At the LDA level, Hg3As2Cl2 (P-1) shows a volume of the conventional unit cell of 186.3 Å³ and a number of formula units Z of 1.

At the PET-OMAD-S+D3(BJ) (machine-learned potential) level, GaSe (Cm, No. 8) shows a volume of the conventional unit cell (8 atoms) of 182.9 Å³ and a volume per atom of 22.86 Å³.